TaMo2N (C2/m), on the lattice of TaV2N; r2SCAN meta-GGA; lowest ω_opt(Γ) (< 0 if imaginary): 160.8 cm-1